r²SCAN+U gives tetragonal TaInMnO$_6$ (No. 102) a shortest Mn–O bond length of 1.91 Å, a shortest Ta–O bond length of 1.97 Å and a shortest In–O bond length of 2.12 Å.
HSE06 predicts that triclinic CuRu$_2$P$_4$O$_{14}$ (No. 2) has a theoretical lowest direct bandgap of 0.59 eV.
r2SCAN predicts that trigonal Sn$_2$Au$_3$PdLa$_2$ (No. 156) has an atomic volume of 24 A^3/atom.
r2SCAN predicts that V5B2S (I4/mcm) has a mean imaginary part of the interband dielectric function from 800 to 2500 nm of 41.
r2SCAN predicts that SrPdPtIn (R3m) has a product of resistivity and electron mean free path along the least favourable axis of 30.8 ×10⁻¹⁶ Ω m².
r2SCAN predicts that tetragonal ZnNi$_4$Ca$_2$P$_3$ (No. 115) has a bare intraband plasma frequency ħω_p of 4.14 eV, a lowest of the three principal unscreened plasma energies of 3.44 eV, a first (lowest) plasmon energy of 17.01 eV, a plasmonic FOM (−Re ε/Im ε) at 633 nm of 0.19, a fraction of incident sunlight absorbed by an opaque specimen of 43 % and a visible light transmission (VLT) through a 10 nm film of 36 %.
r2SCAN predicts that Sc3IrGa2Al3 (P-62m) has a density of electronic states at ε$_F$ of 0.32 per eV per atom.
r²SCAN with spin–orbit coupling gives hole transport in hexagonal Al$_3$BC (No. 194) (remark: The undoped crystal's own electrons and holes change the coefficient by 10 μV/K or more up to 10¹⁸ per cm³ at 600 K and up to 10¹⁹ at 900 K, and the second set's often at heavier doping and lower temperature too. Those values hang on the gap, and on giving electrons and holes the same relaxation time. r2SCAN usually makes a gap too narrow. HSE06 gives these bands a gap of 0.99 eV) a Seebeck coefficient α for a doping density of 1e+18/cm³ at 600 K of 606 μV/K, a Seebeck coefficient α for a doping density of 1e+19/cm³ at 600 K of 428 μV/K, a Seebeck coefficient α for a doping density of 1e+20/cm³ at 600 K of 236 μV/K and a Seebeck coefficient α for a doping density of 1e+21/cm³ at 600 K of 74 μV/K.
r2SCAN gives orthorhombic ordered TiGe$_{1.5}$Si$_{0.5}$ (No. 51) a directionally averaged linear thermal expansion coefficient α$_L$ at 100 K of 5.7 ppm/°C, a directionally averaged linear thermal expansion coefficient α$_L$ at 200 K of 9.6 ppm/°C, a directionally averaged linear thermal expansion coefficient α$_L$ at room temperature of 10.8 ppm/°C, a directionally averaged linear thermal expansion coefficient α$_L$ at 400 K of 11.3 ppm/°C, a directionally averaged linear thermal expansion coefficient α$_L$ at 500 K of 11.5 ppm/°C and a directionally averaged linear thermal expansion coefficient α$_L$ at 700 K of 11.7 ppm/°C.
r2SCAN gives tetragonal Sn$_6$Co$_4$Hf (No. 121) a number of electrons in occupied 5p states per Sn atom of 2.7 and a band center ε_5p − E$_F$ of occupied Sn states of -3.94 eV.
r2SCAN gives rhombohedral MoV$_3$Ta$_2$ (No. 166) a N(E$_F$) with SOC of 0.38 per eV per atom.
optB86b-vdW predicts that tetragonal MoNb$_7$ (No. 123) (biaxially strained by -1.5% in the (110) plane) has a N(E) within ~0.2 eV of E$_F$ of 1.274 states/eV per atom.
mBJ gives monoclinic Nb$_2$Mg$_3$O$_8$ (No. 12) a lowest photon energy hν with α ≥ 10 μm⁻¹ of 5.390 eV, a reflectance (589 nm) of 9.732 %, a real part of the complex refractive index at 589 nm of 1.907, an imaginary refractive index (589 nm) of 0.000, a real part of the complex refractive index at 193 nm of 2.042 and an imaginary refractive index (193 nm) of 1.048.
r2SCAN gives tetragonal Au$_2$NiMg (No. 123) (remark: metallic, and in good metals electrons carry most of the heat) a B/G of 2.81, a longitudinal speed of sound of 3.94 km s⁻¹, a v$_t$ of 1.94 km s⁻¹, an average sound speed v$_{avg}$ of 2.18 km s⁻¹, a T$_D$ of 261 K and an amorphous limit of the lattice thermal conductivity of 0.71 W m⁻¹ K⁻¹.
r2SCAN predicts that orthorhombic Zn$_2$RhLa$_5$ (No. 55) has a bare intraband plasma frequency ħω_p of 2.11 eV, a lowest of the three principal unscreened plasma energies of 1.69 eV, a first (lowest) plasmon energy of 11.18 eV, a plasmonic FOM (−Re ε/Im ε) at 633 nm of 0.31, a fraction of incident sunlight absorbed by an opaque specimen of 39 % and a visible light transmission (VLT) through a 10 nm film of 24 %.
r²SCAN+U+rVV10 and HSE06 gives monoclinic CrGe$_2$F$_6$ (No. 15) a high-frequency relative permittivity of 2.51, an ionic dielectric constant of 4.82, a refractive index n of 1.58, a birefringence of 0.052, a sub-gap reflectivity R of 0.051 and an electronic polarizability volume of 11.8 Å³ per formula unit.
r2SCAN predicts that hexagonal CuSe has a reflectivity (450 nm) of 21 %, a reflectivity (550 nm) of 34 %, a reflectivity (633 nm) of 27 % and a reflectivity (650 nm) of 25 %.
r²SCAN with HSE06 band edges gives the point defect H$_{i}$ in rhombohedral NbTa$_3$Li$_4$O$_{12}$ (No. 146) a spectral width of the emission at room temperature (h⁺ capture, initial q = 0) of 0.68 eV.
HSE06 gives Sn on Te's site in α-TeO2 (P41212) (remark: further charges may be stable) a spectral width of the emission at room temperature (h⁺ capture, initial q = -1) of 0.66 eV.
r²SCAN+rVV10 with HSE06 band edges predicts that hexagonal MoS$_2$(0001) with a cubic ZrRh$_3$(111) overlayer (remark: this method failed a lab check: a barrier's change between two metals on one substrate) has a Schottky barrier to the conduction band of 0.513 eV and a Schottky barrier to the valence band of 0.933 eV.
HSE06 with spin–orbit coupling gives the In$_{0.1875}$Al$_{0.125}$Ga$_{0.6875}$As/In$_{0.3125}$Ga$_{0.6875}$As$_{0.8125}$P$_{0.1875}$ interface on GaAs(001) a CBM of In$_{0.3125}$Ga$_{0.6875}$As$_{0.8125}$P$_{0.1875}$ relative to In$_{0.1875}$Al$_{0.125}$Ga$_{0.6875}$As of -0.120 eV, a VBM of In$_{0.1875}$Al$_{0.125}$Ga$_{0.6875}$As relative to In$_{0.3125}$Ga$_{0.6875}$As$_{0.8125}$P$_{0.1875}$ of -0.0171 eV, a theoretical bandgap of In$_{0.1875}$Al$_{0.125}$Ga$_{0.6875}$As of 1.23 eV and a theoretical bandgap of In$_{0.3125}$Ga$_{0.6875}$As$_{0.8125}$P$_{0.1875}$ of 1.09 eV.
r2SCAN gives Mg2AgGa2 (P4/mbm) a bulk elastic modulus of 65 GPa.
r2SCAN gives rhombohedral ZnRu$_2$Y$_4$ (No. 166) (remark: metallic, and in good metals electrons carry most of the heat) a B/G of 3.05, a longitudinal speed of sound of 4.29 km s⁻¹, a v$_t$ of 2.05 km s⁻¹, an average sound speed v$_{avg}$ of 2.31 km s⁻¹, a T$_D$ of 242 K and an amorphous limit of the lattice thermal conductivity of 0.58 W m⁻¹ K⁻¹.
r²SCAN+rVV10, against HSE06's band edges gives the point defect Ga$_{Ge}$ in monoclinic Sc$_2$Ge$_3$Br$_{12}$ (No. 6) a donor ionization energy of 1.48 eV, an acceptor CTL w.r.t. VBM of 1.72 eV and a depth of the defect's deepest level from the nearer band edge of 1.48 eV.